Q: What does r²SCAN give for SrLa5Ag6 (Cmmm)?
A: The width of the energy range where the principal components of Re ε differ in sign is 0.00 eV and the mean ε2 over 800–2500 nm (interband only, no Drude term) is 24.

Task: estimate the r²SCAN+rVV10 result for triclinic Cd(C2H6OS)2(SCN)2 (P-1).
Answer: principal EFG component V_zz at the O site 16.8 ×10²¹ V/m², quadrupole asymmetry parameter for oxygen 0.18, magnitude of the O quadrupole coupling constant 10.4 MHz and highest-frequency O NQR line 3.10 MHz

Task: estimate the r²SCAN result for rhombohedral Ba2LaRh (R3m).
Answer: small-sphere absorption in water over the 400–700 nm range 23 μm²/μm³ and small-sphere absorption in water over the 700–1350 nm range 8.6 μm²/μm³

Task: estimate the r²SCAN+rVV10 result for melt-quenched amorphous Si0.51Ge0.25Sr0.24O1.76 (remark: a learned potential made the glass).
Answer: harmonic lattice specific heat C_V at 500 K 0.699 J g⁻¹ K⁻¹ and harmonic lattice specific heat C_V at 600 K 0.735 J g⁻¹ K⁻¹